First-principles data

## RhYZn in Cmcm, orthorhombic
r²SCAN results
nearest neighbours (Rh–Zn): 2.62 Å
nearest neighbours (Y–Rh): 2.88 Å

## As3Ca4 in Pbam, orthorhombic, Ge replacing As (Ge(As)), site 4f at 0 0.5 0.12
r2SCAN+rVV10 with HSE06 band edges results
remark: further charges may be stable
transition level above valence band (0/-1): 0.14 eV
transition level below conduction band (0/-1): 0.98 eV

## InLaS3 in P21/m, monoclinic
r2SCAN shifted to the HSE06 gap results
calculated onset above band gap: 0.34 eV
onset of direct absorption at 10 per μm: 3.30 eV
direct absorption at 589 nm: 0.00 per μm
efficiency of an ideal solar cell 0.5 μm thick by direct absorption: 12.1 %

## half-Heusler AuHoPb, 197Au Mössbauer spectrum
r²SCAN results
quadrupole splitting (Au): 0.00 mm/s

## BaAl2Si2 in Pnma, (001) surface, ending in Ba over Si
r²SCAN results
outer atoms move out from slab middle (Ba): -0.07 Å

## F6PdY in P-1, triclinic
HSE results
sizes of the largest moments within atomic spheres (Pd): 0.64 μB
sizes of the largest moments within atomic spheres (F): 0.10 μB

## Ag5Ca6Ga in Cmmm, orthorhombic
r²SCAN results
absorption of a small sphere in water (400 to 700 nm): 44 μm²/μm³
absorption of a small sphere in water (700 to 1350 nm): 5.4 μm²/μm³

## Cu2PtSe4 in Imma, orthorhombic
r²SCAN results
resistivity times mean free path along worst axis: 37.4 ×10⁻¹⁶ Ω m²

## TlCoBr4 in P-1
r2SCAN+U+rVV10 results
mean Bader charge (Tl): 0.87 e
mean Bader charge (Co): 1.08 e
mean Bader charge (Br): -0.49 e

## Bi2Hf3Te2 in C2/m, monoclinic
r2SCAN+rVV10 results
mean Bader basin volume (Hf): 16.6 Å³
mean Bader basin volume (Bi): 35.5 Å³
mean Bader basin volume (Te): 34.2 Å³

## BaBr6DyRb in P-31c, trigonal
r2SCAN+rVV10 shifted to the HSE06 gap results
refractive index at 589 nm (across c): 1.76
refractive index at 589 nm (along c): 1.73

## CTaTi in Cm, monoclinic
r2SCAN+SOC results
calculated band gap: 0.0 eV